Computed values

Crystal & Symmetry & Method & C11 [GPa] & C12 [GPa] & C13 [GPa] & C33 [GPa] & C44 [GPa] \\
\hline
Co2 Mo1 Si4 W2 & P3m1, #156 & PET-OMat-S (machine-learned potential) & 172.2 & 139.9 & 170.3 & 206.1 & -12.21 \\